When orthorhombic Cs<sub>2</sub>Cu<sub>2</sub>ZrTe<sub>4</sub> (space group C222) (-2.25% biaxial strain parallel to (001), zero out-of-plane strain) is calculated with revM11, the computed energy band gap is 6.15 eV.